With r2SCAN+rVV10, we obtain for C₁₅H₁₃Cl₂NO₂ (space group No. 2) a unit cell volume (66 atoms) of 656.0 Å³ and a volume per atom of 9.940 Å³.